Computed values

RaSr5Se6 [C2/m, monoclinic] by r²SCAN+rVV10 → mean Bader basin volume (Ra) 30.7 Å³, mean Bader basin volume (Sr) 19.9 Å³, mean Bader basin volume (Se) 42.1 Å³
RbKTeF6 [P3, trigonal] by r2SCAN → mean Bader basin volume (Rb) 26.3 Å³, mean Bader basin volume (K) 19.3 Å³, mean Bader basin volume (Te) 13.8 Å³, mean Bader basin volume (F) 15.3 Å³
Ba2MgAg3Al4 [P-4m2, tetragonal] by r2SCAN → mean Bader basin volume (Ba) 27.2 Å³, mean Bader basin volume (Mg) 8.9 Å³, mean Bader basin volume (Ag) 30.9 Å³, mean Bader basin volume (Al) 22.1 Å³
Ti2Ir9Zn [P4/mmm, tetragonal] by r2SCAN → mean Bader basin volume (Ti) 8.2 Å³, mean Bader basin volume (Ir) 16.1 Å³, mean Bader basin volume (Zn) 9.4 Å³
Ho3Cu4Sn4 [C2/m, monoclinic] by r2SCAN → mean Bader basin volume (Ho) 17.3 Å³, mean Bader basin volume (Cu) 16.1 Å³, mean Bader basin volume (Sn) 26.6 Å³
Sc6HfZr5 [C2/m, monoclinic] by r2SCAN → mean Bader basin volume (Sc) 15.7 Å³, mean Bader basin volume (Hf) 35.6 Å³, mean Bader basin volume (Zr) 30.8 Å³
RbKHI3 [Cmcm, orthorhombic] by r²SCAN+rVV10 → mean Bader basin volume (Rb) 30.5 Å³, mean Bader basin volume (K) 23.1 Å³, mean Bader basin volume (H) 5.6 Å³, mean Bader basin volume (I) 60.9 Å³
Cs4NaCr3Br12 [Im-3m, cubic] by r²SCAN+U+rVV10 → mean Bader basin volume (Cs) 36.3 Å³, mean Bader basin volume (Na) 8.9 Å³, mean Bader basin volume (Cr) 11.5 Å³, mean Bader basin volume (Br) 35.1 Å³
Y2RuAg [P4/mmm, tetragonal] by r2SCAN → mean Bader basin volume (Y) 15.6 Å³, mean Bader basin volume (Ru) 28.7 Å³, mean Bader basin volume (Ag) 25.9 Å³
C16H6AuCuF10N2 [P1, triclinic] by r²SCAN+rVV10 → mean Bader basin volume (Cu) 16.2 Å³, mean Bader basin volume (Au) 28.2 Å³, mean Bader basin volume (C) 8.4 Å³, mean Bader basin volume (N) 18.6 Å³, mean Bader basin volume (H) 5.6 Å³, mean Bader basin volume (F) 15.2 Å³
Fe7Pt [Im-3m, cubic] by r2SCAN → mean Bader basin volume (Fe) 11.5 Å³, mean Bader basin volume (Pt) 18.6 Å³
LaRe4GeSi [Amm2, orthorhombic] by r2SCAN → mean Bader basin volume (La) 20.9 Å³, mean Bader basin volume (Re) 16.9 Å³, mean Bader basin volume (Ge) 19.3 Å³, mean Bader basin volume (Si) 16.8 Å³
V12ZnGa3 [Pmmm, orthorhombic] by r2SCAN → mean Bader basin volume (V) 12.3 Å³, mean Bader basin volume (Zn) 16.1 Å³, mean Bader basin volume (Ga) 17.1 Å³
CuAu6Zn2 [P42/mnm] by r2SCAN → mean Bader basin volume (Cu) 10.9 Å³, mean Bader basin volume (Au) 18.5 Å³, mean Bader basin volume (Zn) 11.1 Å³
BaF3 [Pmmn, orthorhombic] by r2SCAN → mean Bader basin volume (Ba) 23.2 Å³, mean Bader basin volume (F) 14.5 Å³
Sr2Cu4AuSb3 [P-4m2] by r2SCAN → mean Bader basin volume (Sr) 19.1 Å³, mean Bader basin volume (Cu) 16.1 Å³, mean Bader basin volume (Au) 25.2 Å³, mean Bader basin volume (Sb) 29.2 Å³
CaYMg6 [Amm2, orthorhombic] by r2SCAN → mean Bader basin volume (Ca) 16.7 Å³, mean Bader basin volume (Y) 23.7 Å³, mean Bader basin volume (Mg) 27.8 Å³
YMg2Pt3 [P4/mmm, tetragonal] by r2SCAN → mean Bader basin volume (Y) 13.5 Å³, mean Bader basin volume (Mg) 5.5 Å³, mean Bader basin volume (Pt) 27.0 Å³
RbNa2Ag3As2 [R-3m, rhombohedral] by r²SCAN+rVV10 → mean Bader basin volume (Rb) 27.3 Å³, mean Bader basin volume (Na) 10.7 Å³, mean Bader basin volume (Ag) 24.7 Å³, mean Bader basin volume (As) 35.7 Å³
La2CuAlS5 [Cmc21, orthorhombic] by r2SCAN → mean Bader basin volume (La) 20.3 Å³, mean Bader basin volume (Cu) 13.3 Å³, mean Bader basin volume (Al) 5.2 Å³, mean Bader basin volume (S) 26.4 Å³
Nb3Ru4Ga [R-3m, rhombohedral] by r2SCAN → mean Bader basin volume (Nb) 12.9 Å³, mean Bader basin volume (Ru) 17.6 Å³, mean Bader basin volume (Ga) 12.1 Å³
Sc5Ru4Au [P4/mmm, tetragonal] by r2SCAN → mean Bader basin volume (Sc) 10.2 Å³, mean Bader basin volume (Ru) 23.0 Å³, mean Bader basin volume (Au) 25.4 Å³
HfTa(PO4)3 [R3c] by r2SCAN → mean Bader basin volume (Hf) 9.8 Å³, mean Bader basin volume (Ta) 9.0 Å³, mean Bader basin volume (P) 2.7 Å³, mean Bader basin volume (O) 16.7 Å³
Na4CeSc3Se8 [R-3m] by r2SCAN → mean Bader basin volume (Na) 9.6 Å³, mean Bader basin volume (Ce) 20.1 Å³, mean Bader basin volume (Sc) 11.1 Å³, mean Bader basin volume (Se) 37.1 Å³
Tl3SbCl6 [P21/c, monoclinic] by r²SCAN+rVV10 → mean Bader basin volume (Tl) 31.0 Å³, mean Bader basin volume (Sb) 18.3 Å³, mean Bader basin volume (Cl) 32.0 Å³
hafnium dodecaboride (HfB12) [Fm-3m, cubic] by r2SCAN → mean Bader basin volume (Hf) 11.8 Å³, mean Bader basin volume (B) 7.4 Å³
Cd3Sc2Ge3O12 garnet by r2SCAN → mean Bader basin volume (Cd) 14.1 Å³, mean Bader basin volume (Sc) 8.1 Å³, mean Bader basin volume (Ge) 7.9 Å³, mean Bader basin volume (O) 13.4 Å³
ordered LaCu2In0.5Ga1.5 [P-4m2, tetragonal] by r2SCAN → mean Bader basin volume (La) 22.3 Å³, mean Bader basin volume (Cu) 17.1 Å³, mean Bader basin volume (In) 21.7 Å³, mean Bader basin volume (Ga) 18.8 Å³
MgMnPtO6 [P-31c, trigonal] by r2SCAN → mean Bader basin volume (Mg) 4.2 Å³, mean Bader basin volume (Mn) 6.8 Å³, mean Bader basin volume (Pt) 11.6 Å³, mean Bader basin volume (O) 10.9 Å³
Cs2AgGaF6 [Fm-3m] by r2SCAN → mean Bader basin volume (Cs) 30.9 Å³, mean Bader basin volume (Ag) 19.1 Å³, mean Bader basin volume (Ga) 6.5 Å³, mean Bader basin volume (F) 13.8 Å³
La2Ir3ZnAs4 [P-4m2, tetragonal] by r2SCAN → mean Bader basin volume (La) 20.9 Å³, mean Bader basin volume (Ir) 21.3 Å³, mean Bader basin volume (Zn) 13.7 Å³, mean Bader basin volume (As) 17.8 Å³
Ba2Mg4Ge3Bi [P-4m2, tetragonal] by r2SCAN → mean Bader basin volume (Ba) 29.1 Å³, mean Bader basin volume (Mg) 7.9 Å³, mean Bader basin volume (Ge) 44.1 Å³, mean Bader basin volume (Bi) 41.8 Å³